Formula & Symmetry & Case & Method & Result \\
\hline
Ni6PdW & P4/mmm, #123 & - & PBEsol & volume 11.5 Å³ per atom \\
Dy2O3 & P-3m1 & N on O's site, site 1a at 0 0 0, in the growth that favours it most & r2SCAN with HSE06 band edges & formation energy with Fermi level in mid gap 0.94 eV \\